Computed values

crystal	symmetry	method	average interband dielectric loss factor ε″ over the 800–2500 nm band
Zr2Pd2Zn	P4/mbm	r²SCAN	43
Sc<sub>3</sub>CoB<sub>7</sub>	#63	r²SCAN	25